DFT results

DFT-PBEsol gives MgZnGe2O6 (space group R3) a cell volume V (hexagonal axes, 30 atoms) of 295.9 Å³.
DFT-PBEsol predicts that Pd8Al (space group I4/mmm) has a cell volume V (18 atoms) of 258.8 Å³.
HISS predicts that monoclinic Sn$_2$Si$_2$CGe$_3$ (space group Cm, No. 8) has a unit cell volume of 336.1 Å³ and a number of formula units Z of 2.
SevenNet-0 (machine-learned potential) predicts that rhombohedral ZnIn$_4$P$_4$O (space group R3m, No. 160) has a cell volume (hexagonal axes) of 714.0 Å³, a number of atoms in the cell of 30 and a volume per atom of 23.80 Å³.